DFT results

With DFT (PBEsol), we obtain for Ag4 Eu1 Mg2 Sr5 in I4/mmm a unit cell volume of 719.8 Å³, a number of formula units Z of 2 and a volume per atom of 29.99 Å³.

Calculations on HfNiSi2 in P4/nmm with DFT (PBEsol) yield a unit cell volume of 116.0 Å³ and a number of atoms in the cell of 8.

Calculations on In3 Lu1 in Pm-3m with CHGNet 0.3.0 (machine-learned potential) yield a unit cell volume of 97.88 Å³ and a number of formula units Z of 1.

With MS0, we obtain for Sb1 Sc1 V1 in I4/mmm a unit cell volume of 232.7 Å³ and a number of formula units Z of 4.

With r2SCAN+D3(BJ), we obtain for Ag2 Br6 Te1 in R-3 a unit cell volume (hexagonal axes, Z = 3) of 789.6 Å³.

With r2SCAN meta-GGA, we obtain for SrCa2MgF8 in P2/m a unit cell volume (12 atoms) of 159.5 Å³ and a volume per atom of 13.29 Å³.

Calculations on Hg1 Li2 Se2 Si1 Te2 in Fmm2 with r2SCAN meta-GGA yield a unit cell volume (32 atoms) of 873.1 Å³ and a volume per atom of 27.29 Å³.

With DFT-LDA, we obtain for LAO in P3m1 a unit cell volume (Z = 1) of 63.30 Å³ and a volume per atom of 12.66 Å³.

With DFT (PBE), we obtain for InGa2As3 in I-4m2 a unit cell volume (12 atoms) of 308.9 Å³.

With SevenNet-l3i5 (machine-learned potential), we obtain for Li3 Na1 Nb4 O12 in R3 a unit cell volume (hexagonal axes, 60 atoms) of 693.0 Å³ and a volume per atom of 11.55 Å³.

With DFT (PBEsol), we obtain for Co3 Rh2 Ta3 in Amm2 a unit cell volume (16 atoms) of 218.6 Å³.

Calculations on Br2 Ca6 Cl1 N3 in P-3m1 with r2SCAN meta-GGA yield a unit cell volume of 238.4 Å³ and a number of formula units Z of 1.